DFT (PBEsol) predicts that LaCsO₂ (P6₃/mmc, no. 194) has a cell volume (8 atoms) of 164.0 Å³ and a volume per atom of 20.49 Å³.

LAK gives BaSrAu2 (P4/mmm) a cell volume of 128.7 Å³, a number of formula units Z of 1 and a volume per atom of 32.18 Å³.

vdW-DF3-opt1 gives SnCdP₂ chalcopyrite a cell volume (Z = 4) of 404.5 Å³ and a volume per atom of 25.28 Å³.

DFT (r2SCAN) predicts that Al₇N₂P₂Sb₃ (R3m, no. 160) has a cell volume (hexagonal axes, 42 atoms) of 876.8 Å³.

DFT (PBEsol) gives Zn₄Hg₂Se₃Te₃ (P3m1, no. 156) a cell volume of 326.0 Å³, a number of formula units Z of 1 and a volume per atom of 27.17 Å³.

DFT (PBEsol) gives B₃GaP₄ (P3m1, no. 156) a cell volume of 106.9 Å³, a number of atoms in the cell of 8 and a volume per atom of 13.36 Å³.

AM05 gives Be (P63/mmc) a cell volume of 15.76 Å³ and a number of atoms in the cell of 2.

hybrid DFT (HSE06) gives Os₄Sb₄Te₃S (P1, no. 1) a cell volume (12 atoms) of 253.5 Å³ and a volume per atom of 21.12 Å³.

r2SCAN+D3(BJ) gives GeO₂ (I4₁/amd, no. 141) a cell volume (12 atoms) of 124.9 Å³ and a volume per atom of 10.41 Å³.

DFT (r2SCAN) predicts that AuPdIr₂RhZr (C2/m, no. 12) has a cell volume of 751.7 Å³ and a number of formula units Z of 8.

DFT (PBE) predicts that ScF3 (R-3c) has a cell volume (hexagonal axes) of 403.7 Å³ and a number of atoms in the cell of 24.

DFT (PBEsol) predicts that TiSe (P6₃/mmc, no. 194) has a cell volume (Z = 2) of 65.92 Å³ and a volume per atom of 16.48 Å³.